* LiZr2O3 in P6_3/mcm, #193: DFT (r2SCAN) magnetic moment per formula unit 0.00 μB
* Cs4Na3CaBiTe3 in C2/m: HSE06+D3 magnetic moment per formula unit 0.00 μB